Simulation summary

Task: estimate the LAK result for SrCaPd4P4 (Cmmm) (remark: doubtful: it includes the strain energy of another functional's geometry).
Answer: energy of mixing from SrPd2P2 and CaPd2P2 in the I4/mmm structure 3.991 meV/atom